Crystal & Symmetry & Theory & Result \\
\hline
Ta2Co8NiGa & P3m1 & DFT-PBEsol & unit cell volume 139.4 Å³; number of atoms in the cell 12; volume per atom 11.62 Å³ \\
Sn7Si & P3m1 & GFN1-xTB (tight binding) & unit cell volume (8 atoms) 260.4 Å³ \\
Zn$_{3}$Ni & I4/mmm, #139 & DFT-PBEsol & volume of the unit cell 99.77 Å³; number of atoms in the cell 8 \\
rubidium oxide & P4$_{2}$/mnm, #136 & PET-MAD-S 1.6 (machine-learned potential) & unit-cell volume 180.3 Å³; number of formula units Z 2; volume per atom 30.05 Å³ \\